Computed values

With DFT (r2SCAN), we obtain for RhPdPtSi in C2/m, No. 12 (no spin) a modulus of rigidity of 55 GPa and a Young's modulus (Y) of 151 GPa.

Calculations on LiVF₆ in R3̄, No. 148 with r2SCAN+U yield a modulus of rigidity of 19.7 GPa and a Young's modulus (Y) of 42 GPa.

Calculations on PdPtS₂ in Pmmm, No. 47 with DFT (r2SCAN) yield a modulus of rigidity of 28 GPa and a Young's modulus (Y) of 79 GPa.

With r2SCAN+rVV10, we obtain for TlF in P4/nmm a modulus of rigidity of 12 GPa and a Young's modulus (Y) of 31 GPa.

With DFT (r2SCAN), we obtain for Ra₂CePaO₆ in C2/m, No. 12 a modulus of rigidity of 44 GPa and a Young's modulus (Y) of 117 GPa.

With DFT (r2SCAN), we obtain for VNiB in Pnma, No. 62 a modulus of rigidity of 179.1 GPa and a Young's modulus (Y) of 443 GPa.

In the lab, TaC (Fm-3m) shows a shear modulus of 221 GPa and a Young's modulus of 550 GPa. Calculations on B1 tantalum carbide with DFT (r2SCAN) yield a modulus of rigidity of 232 GPa and a Young's modulus (Y) of 567 GPa.

With DFT (r2SCAN), we obtain for double perovskite strontium yttrium tantalate a modulus of rigidity of 80 GPa and a Young's modulus (Y) of 203 GPa.

When Ti2NiCu (amorphous) is measured, the Young's modulus is 93 GPa (bulk metallic glass). With DFT (PBE), we obtain for Ti₂NiCu in P2₁/m, No. 11 a modulus of rigidity of 29 GPa and a Young's modulus (Y) of 81 GPa.

Calculations on TaSiAs in P4/nmm, No. 129 with DFT (r2SCAN) yield a modulus of rigidity of 109 GPa and a Young's modulus (Y) of 269 GPa.

With DFT (r2SCAN), we obtain for SrNiRhSi₂ in I4̄m2, No. 119 a modulus of rigidity of 43 GPa and a Young's modulus (Y) of 109 GPa.

Calculations on TbMg₇ in R3̄m, No. 166 with DFT (PBE) yield a modulus of rigidity of 16 GPa and a Young's modulus (Y) of 41 GPa.